r²SCAN predicts that NaLiMg2Bi2 in P-3m1 has a net moment per formula unit of 0.00 μB.

r²SCAN gives Cr6C5 in C2/m, No. 12 a magnetic moment per formula unit of 0.00 μB.

r²SCAN gives orthorhombic Mn2B in Fddd a net magnetic moment of 0.00 μB per formula unit.

r²SCAN gives BaSr3Ga2Nb2O12 in Ibam, No. 72 a total spin moment of 0.00 μB per formula unit.

HSEsol gives KSbSe2 in P-1, No. 2 a total spin moment of 0.00 μB per formula unit.

r2SCAN+rVV10 predicts that CdSn2As2 in R-3m, No. 166 has a total magnetic moment per formula unit of 0.00 μB.

vdW-DF-cx gives TaS2 in P-62c, No. 190 a total magnetic moment per formula unit of 0.00 μ_B.

r²SCAN predicts that Gd2MnFe3 in R-3m, No. 166 has a net moment per formula unit of 5.63 μB.